Crystal & Space group & Functional & Largest thickness-shear coupling k² [%] & Highest e_31,f under substrate clamping [C m⁻²] & Maximum harvesting FOM (e_31,f)²/(ε_0ε_r) [GPa] \\
\hline
MgZnS2 (magnesium zinc sulfide) & Pmc21, orthorhombic & DFT-r2SCAN & 3.3 & 0.37 & 2.0 \\